Simulation summary

compound, space group, functional, result
cubic SRO, #221, DFT (r2SCAN), unit cell volume 61.10 Å³; number of formula units Z 1; volume per atom 12.22 Å³
BaAuAgGe2, F222, HISS+SOC, unit cell volume 451.5 Å³; number of atoms in the cell 20
EuIn2As2, #194, r2SCAN0, unit cell volume (10 atoms) 277.3 Å³
hexagonal gallium(II) sulfide, -, PBE+D3(BJ), unit cell volume (8 atoms) 171.8 Å³
Sr2Ca3CdO6, Fddd, DFT (r2SCAN), unit cell volume (96 atoms) 1414 Å³
ZrNi8Zn3, #156, DFT (r2SCAN), unit cell volume (Z = 1) 146.9 Å³
Nb4NiPdS8, #2, DFT (r2SCAN), unit cell volume (Z = 1) 239.5 Å³; volume per atom 17.11 Å³
Li4HgSb2, #166, r2SCAN+rVV10, unit cell volume (hexagonal axes) 536.8 Å³; number of atoms in the cell 21